Calculated properties

Task: estimate the DFT-r2SCAN result for La4Zr3O12 (space group P1).
Answer: highest longitudinal-optic (LO) polar mode frequency 688 cm^-1

Task: estimate the DFT-r2SCAN result for Ba 3d core electrons in hexagonal antiperovskite Ba₃BiN (reference: barium, in space group 229).
Answer: E_B measured from E_VBM 779.59 eV, core-level shift -0.91 eV, initial-state contribution to the binding energy shift -1.63 eV and final-state contribution to the core-level shift 0.72 eV

Task: estimate the DFT-r2SCAN result for Al₄CaNb₂ (space group I4/mmm).
Answer: unscreened Drude plasma frequency ħω_p 4.50 eV, lowest principal unscreened plasma frequency 4.02 eV, lowest bulk plasmon energy 16.18 eV, solar absorptance α_s (opaque) 43 %, VLT (10 nm film) 28 % and hyperbolic bandwidth 0.00 eV

Q: What does DFT-r2SCAN give for Pt2InSi2 (space group C2/m)?
A: The Pt-5d N(E_F) per eV per Pt atom is 0.17, the In-5s N(E_F) per eV per In atom is 0.078, the In-5p N(E_F) per eV per In atom is 0.22 and the Si-3p N(E_F) per eV per Si atom is 0.15.

Task: estimate the DFT-PBEsol result for CaCd3ZnTe5 (space group R3m).
Answer: hole eff. mass (directional harmonic avg.) 0.335 mₑ

Q: What does r²SCAN+rVV10 shifted to the HSE06 gap give for C₁₁H₁₁ClN₂O (space group P2₁)?
A: The n (E ∥ b, λ = 589 nm) is 1.59, the index of refraction at 589 nm along a principal axis tilted 39° from a is 1.87 and the n(589 nm) at 33° from c is 2.20.

Q: What does r²SCAN shifted to the HSE06 gap give for K3LaSi2O7 (space group P63/mmc)?
A: The static index of refraction (electronic only) is 1.60, the optical permittivity ε_opt is 2.57, the optical constant n at 589 nm is 1.62, the zero-frequency electronic birefringence Δn(0) is 0.004, the birefringence Δn at 589 nm is 0.004 and the Abbe number is 55.

Q: What does DFT-PBEsol give for Al₁₀CoGa₂Sc₂ (space group P4/mmm)?
A: The net magnetization is 0.00 μB/atom.

Q: What does DFT-r2SCAN give for YCo (space group Pnma)?
A: The DOS at the Fermi level is 0.57 per eV per atom.

Task: estimate the r²SCAN+rVV10 result for Ag₃Br₆Na₂Tl (space group C2/m).
Answer: average Bader volume per Na atom 9.9 Å³, average Bader volume per Tl atom 29.0 Å³, average Bader volume per Ag atom 20.5 Å³ and average Bader volume per Br atom 34.1 Å³

Q: What does DFT-r2SCAN give for SbTiV (space group P3̄m1)?
A: The shear modulus of elasticity is 46 GPa and the Young's modulus of elasticity is 120 GPa.

Q: What does DFT-r2SCAN give for NP₃Te₄Y₈ (space group R3̄m)?
A: The color coordinate L* is 61, the CIE a* is 0.00, the b* is 1 and the C* (CIELAB color) is 1.

Q: What does DFT-r2SCAN give for Tl2Cu(SeO4)2·6H2O (space group P21/c)?
A: The electron effective mass along the a axis is 41 mₑ.

Q: What does r²SCAN+rVV10 give for TlCdSnCl5 (space group C2/c)?
A: The electric field gradient V_zz at Tl is 12.3 ×10²¹ V/m², the electric field gradient asymmetry η at the thallium nucleus is 0.08, the electric field gradient V_zz at Cd is -4.49 ×10²¹ V/m², the electric field gradient asymmetry η at the cadmium nucleus is 0.61, the electric field gradient V_zz at Sn is -7.45 ×10²¹ V/m² and the electric field gradient asymmetry η at the tin nucleus is 0.08.

Task: estimate the DFT-HSE06 result for KLiU2S5 (space group I4/mcm).
Answer: calculated bandgap 1.85 eV

Q: What does DFT-r2SCAN give for Ga on Hf's site next to Ta on Hf's site in HfZrO4 (space group Pc) (an ordered alloy) (remark: the host may rearrange around Ga_Hf–Ta_Hf(+2); the host may rearrange around Ga_Hf(+1))?
A: The E_b (positive means attraction) for (Ga(Hf)–Ta(Hf))[+2] from Ga(Hf)[+1] + Ta(Hf)[+1] is 0.05 eV.

Task: estimate the r²SCAN with HSE06 band edges result for Co on CdSe(000-1) (remark: this method failed a lab check: a barrier's change between two contacts on one III–V crystal; this method failed a lab check: a barrier's change between two nitrides or other such compounds on Si or Ge).
Answer: Schottky barrier height for electrons 0.13 eV and Schottky barrier height for holes 1.29 eV

Task: estimate the DFT-r2SCAN result for Ga₄Pd₈Sr (space group I4/mmm).
Answer: 450 nm reflectance 54 %, 550 nm reflectance 55 %, 633 nm reflectance 57 % and 650 nm reflectance 58 %

Q: What does the study of doping limits (r²SCAN, against HSE06's band edges) give for Li3YN2 (space group Ia-3)?
A: The p-type dopability limit above the valence band edge is 0.69 eV, the E_C − E_F at the n-type doping limit is 0.38 eV and the lower of the n-type and p-type doping limits is 0.38 eV.

Q: What does r²SCAN+rVV10 give for tetragonal Sn(101) on hexagonal ScAl₃C₃(0001) (remark: this method failed a lab check: work of separation)?
A: The work of separation is 1.75 J m⁻².

Q: What does DFT-r2SCAN give for CrS₃Y (space group Pnma)?
A: The calculated minimum direct band gap is 0.87 eV.

Task: estimate the DFT-r2SCAN result for SSe₇Zn₈ (space group F4̄3m).
Answer: thermal expansion contribution to the band gap temperature coefficient at 300 K -0.09 meV/K, band gap shift due to zero-point lattice expansion -18 meV and ΔE_g(300 K) from thermal expansion (incl. zero-point) -32 meV

Task: estimate the DFT-r2SCAN result for Ni₂Sc₂Zr (space group P4/mbm).
Answer: imaginary dielectric function ε_2 (interband only) at 3 eV 15 and imaginary dielectric function ε_2 (interband only) at 5 eV 6.7

Task: estimate the DFT-PBEsol result for MgTe₂Zn (010) (space group Pna2₁) (4.4 Å film).
Answer: calculated bandgap 2.90 eV

Task: estimate the r²SCAN+rVV10 result for K2SrPbBr6 (space group P21/c).
Answer: heat of formation -1.82 eV atom⁻¹

Q: What does r²SCAN+rVV10 give for cubic NaCl(100) on tetragonal ZnSnP₂(110), lattice match 3?
A: The work of separation is 0.326 J m⁻², the minimum interfacial distance is 2.69 Å and the interface dipole Δ is -1.26 eV.

Q: What does DFT-HSE06 give for BaF₈Mo₂ (space group Immm)?
A: The optical permittivity ε_opt is 2.56, the index of refraction is 1.60, the double refraction is 0.111, the normal-incidence reflectivity from ε_∞ is 0.053 and the electronic polarizability is 13.2 Å³ per formula unit.

Q: What does PBEsol+DMFT give for Ta2NbWRu2 (space group Cmmm) (at 20 GPa)?
A: The largest local d moment surviving at long times in the paramagnet is 0.074 μ_B, the instantaneous d-shell moment (maximum over sites) is 1.703 μ_B and the quasiparticle mass enhancement factor m*/m_b is 1.087.

Q: What does r²SCAN+U give for O₅SrV₂ (space group Pmmn)?
A: The shear modulus of elasticity is 45.6 GPa, the Young's modulus of elasticity is 113 GPa, the negative ratio of transverse to axial strain is 0.23, the density is 4.19 g/cm3, the bulk modulus is 55.5 GPa and the universal anisotropy index (5G_V/G_R + K_V/K_R − 6) is 2.0.

Q: What does r²SCAN+rVV10 with HSE06 band edges give for F on the C site (FC) in CF₂Sc₂ (space group P3̄m1) (remark: further charges may be stable)?
A: The unpaired-spin count for q = +3 is 0.00 and the unpaired-spin count for q = +2 is 1.

Q: What does DFT-r2SCAN give for Ga₂NbRh (space group P4/mmm) (remark: metallic, and in good metals electrons carry most of the heat)?
A: The K/G is 2.47, the longitudinal sound velocity is 5.48 km/s, the sound velocity v_T (shear mode) is 2.81 km/s, the mean sound speed is 3.15 km/s, the Debye temp. is 381 K and the κ_min is 1.0 W/m·K.

Task: estimate the DFT-PBEsol result for GaInN₅Sc₃ (space group R3m).
Answer: frequency of the lowest Γ-point optical mode (negative values denote imaginary frequencies) 85.80 cm^-1, average ε_∞ 9.405, lattice thermal conductivity κ_⊥ (normal to c) at 300 K 8.551 W/m·K and long-wavelength index of refraction (isotropic average) 3.067